Computed values

DFT (r2SCAN) run on Rb2Co3Pd14 in R-3m finished: cell volume V (hexagonal axes, Z = 3) = 967.3 Å³
vdW-DF-cx run on monoclinic SnCl2 in C2/m finished: cell volume V (Z = 6) = 485.9 Å³
DFT (r2SCAN) run on trigonal CsAg3O2 in P-3m1 finished: cell volume V (6 atoms) = 151.8 Å³
DFT (r2SCAN) run on hexagonal Sc2YAlO6 in P-6m2 finished: cell volume V = 122.8 Å³, number of atoms in the cell = 10, volume per atom = 12.28 Å³
DFT (PBEsol) run on orthorhombic HfGeO4 in Pmn21 finished: cell volume V = 131.3 Å³, number of formula units Z = 2
DFT (PBEsol) run on trigonal Sr3CaTa2O9 in P-3m1 finished: cell volume V (Z = 1) = 209.4 Å³
WC run on Zr4Sn2CN in P-3m1 finished: cell volume V = 139.4 Å³, number of formula units Z = 1
DFT (r2SCAN) run on cubic Ho3Co4Ge13 in Pm-3n finished: cell volume V (40 atoms) = 658.4 Å³
DFT (PBE) run on tetragonal GdSeF in P4/nmm finished: cell volume V = 111.9 Å³, number of formula units Z = 2
DFT (r2SCAN) run on monoclinic Zn2GeSiN4 in P21 finished: cell volume V = 173.1 Å³, number of atoms in the cell = 16
hybrid DFT (HSE06) run on 2H-Si finished: cell volume V (4 atoms) = 80.44 Å³
DFT (PBEsol) run on tetragonal Nb3IrNi2 in P4/mmm finished: cell volume V = 86.73 Å³, number of formula units Z = 1
DFT (r2SCAN) run on tetragonal NbRuCoAl in P4mm finished: cell volume V = 55.18 Å³, number of formula units Z = 1, volume per atom = 13.80 Å³
r2SCAN+rVV10 run on Nb2RuSi2 in P4/mbm finished: cell volume V = 150.4 Å³, number of atoms in the cell = 10, volume per atom = 15.04 Å³
SevenNet-0 (machine-learned potential) run on SnSe2 in I-42d (remark: doubtful: it relaxed to a cell whose proportions differ from the given one's by over 8%) finished: cell volume V (Z = 4) = 399.0 Å³
DFT (r2SCAN) run on orthorhombic Ta6V2Pd in Immm finished: cell volume V (18 atoms) = 299.6 Å³
HSEsol run on monoclinic MoOF3 in P21/c finished: cell volume V (Z = 4) = 289.8 Å³, volume per atom = 14.49 Å³
hybrid DFT (HSE06) run on tetragonal Nb3MoC4 in I4/mmm finished: cell volume V = 172.8 Å³, number of atoms in the cell = 16
DFT (r2SCAN) run on Y2AlN3 in Pnma finished: cell volume V (24 atoms) = 311.5 Å³, volume per atom = 12.98 Å³
DFT (r2SCAN) run on CrFe2Pt4 in C2/m finished: cell volume V = 800.8 Å³, number of formula units Z = 8
DFT (r2SCAN) run on rhombohedral LaSc2Cu4Al in R-3m finished: cell volume V (hexagonal axes, Z = 3) = 445.4 Å³
MACE-MPA-0 (machine-learned potential) run on orthorhombic Ga3AlAs4 in Amm2 finished: cell volume V = 377.4 Å³, number of formula units Z = 2
PET-OMAD-S (machine-learned potential) run on SrCdO2 in R-3m finished: cell volume V (hexagonal axes, Z = 3) = 175.4 Å³
vdW-DF2 run on zinc-blende ZnSe finished: cell volume V (Z = 4) = 199.6 Å³
DFT (r2SCAN) run on orthorhombic ScFeGa2 in Pnma finished: cell volume V (Z = 4) = 257.8 Å³
DFT (r2SCAN) run on tetragonal WCo2Ni in I-4m2 finished: cell volume V (Z = 2) = 93.54 Å³
DFT (r2SCAN) run on rhombohedral BaBi2HfO6 in R3 finished: cell volume V (hexagonal axes) = 487.0 Å³, number of atoms in the cell = 30
DFT (PBEsol) run on CaZn7O12 in Im-3 finished: cell volume V (40 atoms) = 409.7 Å³
r2SCAN+rVV10 run on orthorhombic InSnSBr in Pmn21 finished: cell volume V (8 atoms) = 221.8 Å³
DFT (r2SCAN) run on monoclinic SrCaSi2N4 in C2 finished: cell volume V (32 atoms) = 402.6 Å³
DFT (r2SCAN) run on K2Au7Cd12 in P-6 finished: cell volume V = 477.3 Å³, number of formula units Z = 1
MACE-MPA-0 (machine-learned potential) run on hexagonal KYO2 in P63/mmc finished: cell volume V (Z = 2) = 133.1 Å³